| crystal | method | remark | result |
|---|---|---|---|
| hexagonal Zr (0001) contact to cubic Ca₃BiN (110) | r2SCAN+rVV10 with HSE06 band edges | this method failed a lab check: a barrier's change between two metals on one substrate | electron injection barrier 0.15 eV |
| rutile IrO₂ (100) contact to tetragonal CuGaS₂ (110) | r2SCAN+rVV10 with HSE06 band edges | this method failed a lab check: a barrier's change between two metals on one substrate | electron injection barrier 1.32 eV; hole injection barrier 0.864 eV |
| cubic BaMoO₃ (100) contact to cubic AlSb (100) | r2SCAN+rVV10 with HSE06 band edges | this method failed a lab check: a barrier's change between two metals on one substrate | electron injection barrier 1.06 eV; hole injection barrier 0.495 eV |